- Ti2Zn9Zr in R-3m: r²SCAN mean Bader basin volume (Zr) 16.7 Å³, mean Bader basin volume (Ti) 12.8 Å³, mean Bader basin volume (Zn) 15.3 Å³
- indium gallium zinc oxide in R3m, (10-14) face: r²SCAN surface energy 1.33 J/m²